| Compound | Space group | System | Method | Remark | Result |
|---|---|---|---|---|---|
| Cu3 Ho2 Rb1 S5 | Cmcm | - | r2SCAN meta-GGA | - | rubidium phonon band centre 83 1/cm; holmium phonon band centre 108 1/cm; copper phonon band centre 101 1/cm; sulfur phonon band centre 246 1/cm |
| Nb₁.₅Sb₀.₅O₅ | C2/c | substitutionally disordered alloy | r2SCAN meta-GGA | - | mean atomic volume 12 Å3/atom |
| Ca1 La1 Mg2 | Fm3̄m | - | OFR2 | - | calculated band-gap energy 0.0 eV |
| K2 Pa1 Se6 Sm2 | C2/m | - | r2SCAN+rVV10 | - | conduction-band effective mass 3° off the bc-plane normal 1.3 m₀; electron effective mass along the b axis 1.4 m₀; electron effective mass m_e* at 3° from c 1.6 m₀ |
| Ce1 Hg1 O8 V2 | I4̄m2 | - | r2SCAN meta-GGA | - | calculated min. direct gap (incl. SOC) 1.74 eV |
| Rh₂Si–InGaAs₂(001) interface | - | - | r2SCAN meta-GGA | - | γ_int 1.00 J m⁻² |
| I3 Pt1 | C2/c | - | r2SCAN+rVV10 | - | B/G ratio 1.52; longitudinal speed of sound 2.42 km/s; transverse elastic wave velocity v_t 1.43 km/s; average speed of sound 1.58 km/s; θ_Debye 147 K; theoretical minimum κ_L 0.28 W/m-K |
| Co1 Ge1 Ni1 O4 | Imma | at 300 K | r2SCAN+U | - | median mean free path of heat-carrying phonons 140 nm; median phonon group velocity (heat-carrying modes) 3.7 km/s; median lifetime of heat-carrying phonons 30 ps |
| V8Mn | I4/mmm | (110) surface, ending in 3 V over V2Mn | r2SCAN meta-GGA | - | local moment on the manganese atoms nearest the surface 2.08 Bohr magnetons |
| luzonite-type In3GaAs4 | P-43m | As on In's site, in the growth that favours it most | r2SCAN+rVV10 with HSE06 band edges | further charges may be stable | defect formation energy at mid-gap 1.13 eV |
| Hg1 Mg3 S4 | Pmn2₁ | antisite S on the Hg sublattice | r2SCAN with HSE06 band edges | - | zero-phonon line for hole capture in charge state -1 2.09 eV; reorganization energy for hole capture by the q = -1 defect 1.01 eV; mean phonon energy E_ph for capture of a hole by the -1 charge state 20 meV; lower bound to the Huang-Rhys S factor for hole capture at a centre in charge state -1 51.8; ΔE_b (classical, nonradiative hole capture, q = -1) 0.29 eV; free-to-bound emission peak (radiative hole capture, initial q = -1) 1.08 eV |
| Ga6 Sc1 Zr1 | P4/mmm | - | r2SCAN meta-GGA | - | mean atomic volume 17 Å3/atom |
| B15 C3 Li1 Mg1 N12 | P3̄ | - | r2SCAN meta-GGA | - | heat of formation -1.1 eV per atom |
| Te5 Zr1 | Cmcm | -1% biaxial strain in the (001) plane | rev-vdW-DF2 | - | E_strained − E_unstrained 1.272 meV per atom; mean in-plane normal stress in the tension-positive convention -0.570 GPa |
| Be1 Cu2 Ge1 S4 | I4̄ | - | the study of doping limits (r2SCAN, against HSE06's band edges) | - | p-type doping limit above the VBM 0.08 eV; n-type doping limit below the conduction band minimum 1.019 eV |
| Ga4 S7 Sn1 | Pc | - | r2SCAN meta-GGA | - | powder d_eff 7.02 pm/V; max. d_SHG (all polarizations parallel) 15.2 pm/V; nonlinear optical Miller delta δ_M 0.074 pm/V |
| Al7 Y3 Zn2 | R3̄m | - | r2SCAN meta-GGA | - | mean atomic volume 19 Å3/atom |
| Al3 Ru4 Ti1 (100) surface | I4/mmm | Al3 Ru4 Ti1-terminated, with Al3 Ru4 Ti1 beneath | r2SCAN meta-GGA | - | azimuthally averaged tensile surface stress 3.1 N/m |
| Hf1 In4 Mg3 | C2/m | Cd atom occupying a Mg lattice site (next to 4 Hf and 8 In), 1 in 12 | HSE06 hybrid DFT | - | ΔE_sub 0.2 eV |
| Ba1 N2 Sr1 Zn1 | I4mm | - | r2SCAN meta-GGA | - | effective mass of electrons 0.72 m₀ |
| olivine-type Mg₂SiS₄ | - | - | r2SCAN shifted to the HSE06 gap | - | n(0) 2.18; ε_∞ 4.74; refractive index at 589 nm 2.25; zero-frequency electronic birefringence Δn(0) 0.063; birefringence at a wavelength of 589 nm 0.070; Abbe number V_d 25 |
| Se4 Te1 Zn5 | R3m | - | HSE06 + SOC | - | undoped conductivity σ along lattice vector a divided by scattering time τ at 600 K 3.7e-05 ×10¹⁸ per Ω m s; undoped conductivity σ along lattice vector a divided by scattering time τ at 900 K 0.0027 ×10¹⁸ per Ω m s; c-axis electrical conductivity per relaxation time σ/τ of the undoped material at 600 K 2.4e-05 ×10¹⁸ per Ω m s; c-axis electrical conductivity per relaxation time σ/τ of the undoped material at 900 K 0.0017 ×10¹⁸ per Ω m s |
| Ag1 Ce2 S4 | Fdd2 | - | r2SCAN meta-GGA | - | electric field gradient V_zz at Ag -8.51 ×10²¹ V/m²; EFG asymmetry (Ag) 0.11 |
| In5 Sb3 Sn1 Te1 | P1 | - | r2SCAN+rVV10 | - | energy above hull (E_hull) 10 meV per atom; cohesive energy (E_coh) 2.96 eV per atom; ρ_calc 5.60 g/cc; formation energy with SOC -0.199 eV per atom |
| Al1 Cu5 Pd4 | P1̄ | - | r2SCAN meta-GGA | - | mean atoms-in-molecules (AIM) charge on Pd -0.61 e; mean atoms-in-molecules (AIM) charge on Cu 0.12 e; mean atoms-in-molecules (AIM) charge on Al 1.88 e |
| PtIn6Ge2O9 | Fm-3m | Ge vacancy | r2SCAN with HSE06 band edges | further charges may be stable | zero-phonon line for electron capture in charge state -3 1.52 eV; Franck–Condon relaxation energy on electron trapping by the -3 charge state 0.97 eV; mean phonon energy ħω for electron capture at q = -3 52 meV; Huang–Rhys factor (lower bound) for electron capture in the -3 charge state 18.7; classical barrier for nonradiative electron capture in the -3 charge state 0.08 eV |
| Ba1 Ge1 Te3 | C2/m | - | r2SCAN+rVV10 | - | shear modulus μ 7.3 GPa; Young's modulus of elasticity 20.0 GPa; ν 0.37; ρ_calc 5.45 g/cc; bulk modulus under hydrostatic loading 23.1 GPa; universal anisotropy 12 |
| Cr1 Gd1 O6 Te1 | P3̄1c | - | r2SCAN+U | without scattering by spins | κ_L along a at room temperature (BTE, r2SCAN+U) 10.91 W/m-K; b-axis κ_L at room temperature from the phonon BTE with r2SCAN+U 10.91 W/m-K; lattice thermal conductivity along the c axis at room temperature (BTE, r2SCAN+U) 8.90 W/m-K; maximum directional κ_L at room temperature from the r2SCAN+U phonon Boltzmann transport equation 10.91 W/m-K; r2SCAN+U BTE mean phonon thermal conductivity at room temperature neglecting phonon-isotope scattering 10.41 W/m-K |
| IrSbAs | - | (001) film, about 9 Å thick (on the ordered crystal's own axes), with P for the outermost As | HSE06 hybrid DFT | - | calculated band-gap energy 0.0 eV |
| zinc gallium selenide (100)/InGaP₂(001) [zincblende (100)] interface | - | - | r2SCAN+rVV10 | - | work of separation 0.485 J m⁻²; minimum interfacial distance 2.65 Å; interfacial dipole 0.875 eV |
| C3 Si2 Ti1 | P3m1 | +0.5% biaxial strain in the (10-10) plane | RS-DDH | - | calculated lowest direct band-gap energy E_dir 1.791 eV |
| In1 N6 Sc5 | Pmmm | - | r2SCAN meta-GGA | - | heat of formation -1.8 eV per atom |